DFT results

Within r2SCAN, orthorhombic calcium indium oxide in Cmcm (600 K) is found to have a frequency at which the normalised accumulated lattice thermal conductivity for 100 nm crystallites reaches 50% of 93 1/cm and a frequency at which the normalised accumulated lattice thermal conductivity for 100 nm crystallites reaches 90% of 321 1/cm.

monoclinic FeAsP in P2_1/c (300 K) was studied in r2SCAN, where its frequency at which the normalised accumulated lattice thermal conductivity for 100 nm crystallites reaches 50% equals 137 1/cm and its frequency at which the normalised accumulated lattice thermal conductivity for 100 nm crystallites reaches 90% equals 271 1/cm.

Within r2SCAN, triclinic CuS2O7 in P-1 (300 K) is found to have a frequency at which the normalised accumulated lattice thermal conductivity for 100 nm crystallites reaches 90% of 242 1/cm.

Within r2SCAN, tetragonal magnesium germanium diphosphide in P-4m2 (600 K) is found to have a frequency at which the normalised accumulated lattice thermal conductivity for 100 nm crystallites reaches 50% of 93 1/cm and a frequency at which the normalised accumulated lattice thermal conductivity for 100 nm crystallites reaches 90% of 176 1/cm.

Ag2HfF6 in P-62m (at 300 K) was studied in r2SCAN, where its frequency at which the normalised accumulated lattice thermal conductivity for 100 nm crystallites reaches 50% equals 81 1/cm and its frequency at which the normalised accumulated lattice thermal conductivity for 100 nm crystallites reaches 90% equals 249 1/cm.

Within r2SCAN, tetragonal Zn3WN4 in I-42m (600 K) is found to have a frequency at which the normalised accumulated lattice thermal conductivity for 100 nm crystallites reaches 50% of 96 1/cm and a frequency at which the normalised accumulated lattice thermal conductivity for 100 nm crystallites reaches 90% of 167 1/cm.

triclinic ZnAl2SeS3 in P1 (600 K) was studied in r2SCAN, where its frequency at which the normalised accumulated lattice thermal conductivity for 100 nm crystallites reaches 50% equals 59 1/cm and its frequency at which the normalised accumulated lattice thermal conductivity for 100 nm crystallites reaches 90% equals 110 1/cm.

Sb3O4Cl in P2/c (at 300 K) was studied in r2SCAN, where its frequency at which the normalised accumulated lattice thermal conductivity for 100 nm crystallites reaches 50% equals 51 1/cm and its frequency at which the normalised accumulated lattice thermal conductivity for 100 nm crystallites reaches 90% equals 340 1/cm.

monoclinic Na5NpO6 in C2/m (300 K) was studied in r2SCAN, where its frequency at which the normalised accumulated lattice thermal conductivity for 100 nm crystallites reaches 50% equals 85 1/cm and its frequency at which the normalised accumulated lattice thermal conductivity for 100 nm crystallites reaches 90% equals 497 1/cm.

Within r2SCAN, monoclinic Pr3AsS5Cl2 in Cc (300 K) is found to have a frequency at which the normalised accumulated lattice thermal conductivity for 100 nm crystallites reaches 50% of 38 1/cm and a frequency at which the normalised accumulated lattice thermal conductivity for 100 nm crystallites reaches 90% of 120 1/cm.

CrVO4-type InPO4 in Cmcm (at 300 K) was studied in r2SCAN, where its frequency at which the normalised accumulated lattice thermal conductivity for 100 nm crystallites reaches 50% equals 92 1/cm and its frequency at which the normalised accumulated lattice thermal conductivity for 100 nm crystallites reaches 90% equals 217 1/cm.

hexagonal BaIn2P2 in P6_3/mmc (300 K) was studied in r2SCAN+rVV10, where its frequency at which the normalised accumulated lattice thermal conductivity for 100 nm crystallites reaches 50% equals 66 1/cm and its frequency at which the normalised accumulated lattice thermal conductivity for 100 nm crystallites reaches 90% equals 116 1/cm.

Zn3Ti2O7 in Cmc21 (at 300 K) was studied in r2SCAN, where its frequency at which the normalised accumulated lattice thermal conductivity for 100 nm crystallites reaches 50% equals 75 1/cm and its frequency at which the normalised accumulated lattice thermal conductivity for 100 nm crystallites reaches 90% equals 282 1/cm.

double perovskite strontium yttrium tantalate (600 K) was studied in r2SCAN, where its frequency at which the normalised accumulated lattice thermal conductivity for 100 nm crystallites reaches 50% equals 67 1/cm and its frequency at which the normalised accumulated lattice thermal conductivity for 100 nm crystallites reaches 90% equals 269 1/cm.

monoclinic Tl2PbHfS4 in C2/c (300 K) was studied in r2SCAN+rVV10, where its frequency at which the normalised accumulated lattice thermal conductivity for 100 nm crystallites reaches 50% equals 27 1/cm and its frequency at which the normalised accumulated lattice thermal conductivity for 100 nm crystallites reaches 90% equals 136 1/cm.

Within r2SCAN, orthorhombic CaTm2S4 in Pnma (600 K) is found to have a frequency at which the normalised accumulated lattice thermal conductivity for 100 nm crystallites reaches 50% of 54 1/cm and a frequency at which the normalised accumulated lattice thermal conductivity for 100 nm crystallites reaches 90% of 140 1/cm.